We ran PBE on Cu<sub>2</sub>SnS<sub>3</sub> (No. 9) and found that its cell volume V is 494.2 Å³ and its number of formula units Z is 4.

We ran r²SCAN on monoclinic NiP<sub>2</sub> (No. 15) and found that its conventional cell volume (12 atoms) is 176.3 Å³.

We ran MACE-MPA-0 (machine-learned potential) on BaLuP<sub>2</sub>O<sub>8</sub> (No. 164) and found that its cell volume V (Z = 1) is 195.8 Å³.

We ran r²SCAN+rVV10 on MoTeSe (No. 164) and found that its cell volume V is 138.5 Å³ and its number of formula units Z is 2.

We ran GFN1-xTB (tight binding) on Rh<sub>7</sub>Si (No. 225) and found that its cell volume (32 atoms) is 451.7 Å³ and its volume per atom is 14.11 Å³.

We ran r²SCAN on Sc2GaAl3 (R-3m) and found that its cell volume V (hexagonal axes) is 318.5 Å³ and its number of formula units Z is 3.

We ran r²SCAN on Zr<sub>2</sub>Pd<sub>3</sub> (No. 139) and found that its conventional cell volume is 178.1 Å³, its number of formula units Z is 2 and its volume per atom is 17.81 Å³.

When TiVWCo<sub>9</sub> (No. 160) is calculated with r²SCAN, the cell volume V (hexagonal axes, 36 atoms) is 403.6 Å³ and the volume per atom is 11.21 Å³.

We ran PBEsol on beta-quartz GeO<sub>2</sub> and found that its unit-cell volume (9 atoms) is 147.8 Å³.

When YCuPb (P63mc) is calculated with r²SCAN, the conventional cell volume (Z = 2) is 134.4 Å³.

We ran r²SCAN on Na<sub>2</sub>PdO<sub>2</sub> (No. 71) and found that its cell volume (Z = 2) is 134.0 Å³ and its volume per atom is 13.40 Å³.

When 3C-SiC (F-43m) is calculated with PBE+D3(BJ), the unit cell volume (8 atoms) is 82.64 Å³.

We ran MACE-MPA-0 (machine-learned potential) on RhGa<sub>2</sub> (No. 123) and found that its cell volume is 51.61 Å³ and its number of atoms in the cell is 3.

We ran r²SCAN on TaMoCrC (No. 129) and found that its unit cell volume (80 atoms) is 1046 Å³.

We ran r²SCAN+rVV10 on Mg<sub>2</sub>NiH<sub>4</sub> (No. 198) and found that its unit cell volume (Z = 4) is 265.2 Å³ and its volume per atom is 9.470 Å³.

When beta-CuSCN (No. 160) is calculated with HSE06, the cell volume V (hexagonal axes, 12 atoms) is 215.4 Å³.

When TaSiP (No. 129) is calculated with SG4, the unit-cell volume is 88.53 Å³ and the number of formula units Z is 2.

We ran r²SCAN on ZnP<sub>2</sub>O<sub>6</sub> (No. 9) and found that its conventional cell volume (Z = 8) is 954.0 Å³.

When ordered Mg<sub>1.5</sub>Zn<sub>4.5</sub>Cu (No. 71) is calculated with r²SCAN, the cell volume (28 atoms) is 428.7 Å³.

When Mn<sub>4</sub>CoSb<sub>4</sub> (No. 12) is calculated with r²SCAN, the cell volume V (Z = 2) is 355.5 Å³.

When Cu<sub>2</sub>Al<sub>2</sub>Te<sub>2</sub>SeS (No. 1) is calculated with HSE06, the volume of the unit cell is 189.6 Å³, the number of formula units Z is 1 and the volume per atom is 23.70 Å³.

We ran PBEsol on Cu<sub>2</sub>GaAlO<sub>4</sub> (No. 12) and found that its volume of the conventional unit cell is 166.6 Å³ and its number of formula units Z is 2.

We ran r²SCAN on Rb<sub>3</sub>Na<sub>2</sub>ReO<sub>6</sub> (No. 12) and found that its cell volume is 422.9 Å³ and its number of formula units Z is 2.

When CsInCl3 (I4/m) is calculated with r²SCAN0, the volume of the unit cell is 3233 Å³ and the number of formula units Z is 20.

When Sc2Se3 (Immm) is calculated with SCAN+rVV10, the unit cell volume is 242.5 Å³ and the number of formula units Z is 2.

We ran PBEsol on YZrN2 (R-3m) and found that its unit-cell volume (hexagonal axes) is 154.2 Å³ and its number of formula units Z is 3.

When LuAg<sub>2</sub> (No. 139) is calculated with r²SCAN, the unit-cell volume is 120.8 Å³ and the number of formula units Z is 2.

We ran r²SCAN on YGaN<sub>2</sub> (No. 141) and found that its unit-cell volume (Z = 4) is 199.1 Å³.

We ran r²SCAN on BaInO<sub>2</sub>Cl (No. 187) and found that its unit cell volume (Z = 1) is 115.7 Å³ and its volume per atom is 23.14 Å³.

We ran HSE06 on Fe<sub>3</sub>Co<sub>4</sub>Ge<sub>2</sub> (No. 164) (remark: doubtful) and found that its cell volume V (Z = 1) is 108.4 Å³ and its volume per atom is 12.05 Å³.

When La<sub>8</sub>Ge<sub>5</sub>Te (No. 82) is calculated with r²SCAN, the unit cell volume (28 atoms) is 840.3 Å³.

When potassium manganate(VII) (Pnma, #62) is calculated with r²SCAN+rVV10, the volume of the unit cell (24 atoms) is 359.3 Å³ and the volume per atom is 14.97 Å³.